α-calcium difluoride, La dopant on a Ca site, in the growth that favours it most / r2SCAN with HSE06 band edges (remark: further charges may be stable) / formation energy (charge +1, Fermi level at VBM): -6.90 eV
fergusonite lutetium orthoniobate, Zr dopant on a Lu site, in the growth that favours it most / r2SCAN with HSE06 band edges (remark: further charges may be stable) / formation energy (charge +1, Fermi level at VBM): -3.82 eV / formation energy (charge 0, Fermi level at VBM): 0.42 eV
tetragonal ZnGa2SiAs4 [I-42m], vacant As site, in the growth that favours it most / r2SCAN with HSE06 band edges / formation energy (charge +3, Fermi level at VBM): 2.50 eV / formation energy (charge +2, Fermi level at VBM): 2.25 eV / formation energy (charge +1, Fermi level at VBM): 2.09 eV / formation energy (charge 0, Fermi level at VBM): 2.73 eV / formation energy (charge -1, Fermi level at VBM): 3.55 eV / formation energy (charge -2, Fermi level at VBM): 4.70 eV
tetragonal ordered Mg0.5Hg0.5Te [I-42d], vacant Mg site, in the growth that favours it most / r2SCAN+rVV10 with HSE06 band edges (remark: further charges may be stable) / formation energy (charge +2, Fermi level at VBM): 0.82 eV / formation energy (charge 0, Fermi level at VBM): 1.46 eV / formation energy (charge -1, Fermi level at VBM): 2.09 eV / formation energy (charge -2, Fermi level at VBM): 2.73 eV
KZn4P3 [R-3m], P vacancy, site 6c at 0 0 0.27, in the growth that favours it most / r2SCAN with HSE06 band edges (remark: further charges may be stable) / formation energy (charge +3, Fermi level at VBM): 0.94 eV / formation energy (charge +1, Fermi level at VBM): 0.66 eV / formation energy (charge 0, Fermi level at VBM): 1.84 eV
rhombohedral ordered ZnTe0.25Se0.75 [R3m], vacant Zn site, site 3a at 0 0 0, in the growth that favours it most / r2SCAN+rVV10 with HSE06 band edges (remark: further charges may be stable) / formation energy (charge -1, Fermi level at VBM): 1.45 eV / formation energy (charge -2, Fermi level at VBM): 2.16 eV
rhombohedral ZnPdF6 [R-3], O dopant on a F site, in the growth that favours it most / r2SCAN with HSE06 band edges (remark: further charges may be stable) / formation energy (charge +1, Fermi level at VBM): 1.04 eV / formation energy (charge 0, Fermi level at VBM): 2.27 eV
triclinic AgBi3O2(PO4)2 [P1], interstitial O, in equilibrium with the phases into which the crystal would decompose / r2SCAN with HSE06 band edges / formation energy (charge -1, Fermi level at VBM): 3.60 eV / formation energy (charge -2, Fermi level at VBM): 5.21 eV
rhombohedral InSiTe [R-3m], Sb dopant on a Te site, in the growth that favours it most / r2SCAN+rVV10 with HSE06 band edges / formation energy (charge 0, Fermi level at VBM): 1.08 eV / formation energy (charge -1, Fermi level at VBM): 1.11 eV
hexagonal trilithium phosphide [P63/mmc], vacant P site, in the growth that favours it most / r2SCAN with HSE06 band edges (remark: further charges may be stable) / formation energy (charge +3, Fermi level at VBM): -0.75 eV / formation energy (charge +2, Fermi level at VBM): -1.13 eV / formation energy (charge +1, Fermi level at VBM): -0.65 eV / formation energy (charge 0, Fermi level at VBM): 0.61 eV
Tm3B5O12 [Pmna], B vacancy, site 8i at 0.2 0.47 0.15, in the growth that favours it most / r2SCAN with HSE06 band edges / formation energy (charge +3, Fermi level at VBM): 3.38 eV / formation energy (charge +2, Fermi level at VBM): 3.29 eV / formation energy (charge +1, Fermi level at VBM): 3.78 eV / formation energy (charge 0, Fermi level at VBM): 5.40 eV / formation energy (charge -1, Fermi level at VBM): 6.75 eV / formation energy (charge -2, Fermi level at VBM): 8.82 eV
orthorhombic ordered Cd0.5Zn0.5Se [Pmn21], F dopant on a Se site, site 2a at 0 0.1 0.61, in the growth that favours it most / r2SCAN+rVV10 with HSE06 band edges / formation energy (charge +1, Fermi level at VBM): -0.21 eV / formation energy (charge 0, Fermi level at VBM): 1.40 eV / formation energy (charge -1, Fermi level at VBM): 2.63 eV
monoclinic Ag2CdGeTe2Se2 [C2], vacant Cd site, in the growth that favours it most / r2SCAN+rVV10 with HSE06 band edges / formation energy (charge 0, Fermi level at VBM): 1.55 eV / formation energy (charge -1, Fermi level at VBM): 1.60 eV / formation energy (charge -2, Fermi level at VBM): 1.93 eV
brownmillerite-type C2A, interstitial Ca, in the growth that favours it most / r2SCAN with HSE06 band edges (remark: further charges may be stable) / formation energy (charge +2, Fermi level at VBM): -2.75 eV / formation energy (charge 0, Fermi level at VBM): 6.29 eV
Ca5MgTe6 [C2/m], Li on Ca's site, site 2a at 0 0 0, in the growth that favours it most / r2SCAN+rVV10 with HSE06 band edges (remark: further charges may be stable) / formation energy (charge +1, Fermi level at VBM): 1.55 eV / formation energy (charge 0, Fermi level at VBM): 0.89 eV / formation energy (charge -1, Fermi level at VBM): 1.05 eV
orthorhombic Ta3N5 (tritantalum pentanitride) [Cmcm], Sn dopant on a Ta site, site 8f at 0 0.13 0.56, in equilibrium with the phases into which the crystal would decompose / r2SCAN with HSE06 band edges / formation energy (charge +3, Fermi level at VBM): 2.96 eV / formation energy (charge +2, Fermi level at VBM): 3.74 eV / formation energy (charge -1, Fermi level at VBM): 4.70 eV
chalcopyrite cadmium germanium diarsenide [I-42d], Pm dopant on a Cd site, in the growth that favours it most / r2SCAN+rVV10 with HSE06 band edges / formation energy (charge +1, Fermi level at VBM): 1.66 eV / formation energy (charge 0, Fermi level at VBM): 2.18 eV
cubic ordered Ga0.25Al0.75N [P-43m], Al antisite on the Ga site, in the growth that favours it most / r2SCAN with HSE06 band edges / formation energy (charge 0, Fermi level at VBM): -0.02 eV
SrTeSe2 [Pm], Cl on Se's site, site 2c at 0.51 0.25 0.14, in the growth that favours it most / r2SCAN+rVV10 with HSE06 band edges / formation energy (charge +1, Fermi level at VBM): 0.30 eV / formation energy (charge 0, Fermi level at VBM): 1.23 eV
monoclinic ordered BeSiAs0.5P1.5 [C2], vanadium dopant on a Be site, in the growth that favours it most / r2SCAN with HSE06 band edges (remark: further charges may be stable) / formation energy (charge +1, Fermi level at VBM): 0.84 eV / formation energy (charge 0, Fermi level at VBM): 2.05 eV / formation energy (charge -1, Fermi level at VBM): 4.04 eV
monoclinic Zr3O3N2 [Cm], Cl dopant on an O site, site 2a at 0.9 0 0.55, in the growth that favours it most / r2SCAN with HSE06 band edges / formation energy (charge 0, Fermi level at VBM): 2.25 eV / formation energy (charge -1, Fermi level at VBM): 5.84 eV
orthorhombic CuGaSeS [I212121], N dopant on a S site, in the growth that favours it most / r2SCAN with HSE06 band edges / formation energy (charge 0, Fermi level at VBM): 2.46 eV / formation energy (charge -1, Fermi level at VBM): 2.62 eV
orthorhombic Sr(OH)2 (strontium dihydroxide) [Pnma], vacant Sr site, in the growth that favours it most / r2SCAN with HSE06 band edges (remark: further charges may be stable) / formation energy (charge -2, Fermi level at VBM): 7.67 eV
tetragonal ordered Mg0.8Cd0.2S [I-4m2], Li dopant on a Cd site, in the growth that favours it most / r2SCAN with HSE06 band edges / formation energy (charge +1, Fermi level at VBM): 0.81 eV / formation energy (charge 0, Fermi level at VBM): 1.11 eV / formation energy (charge -1, Fermi level at VBM): 2.14 eV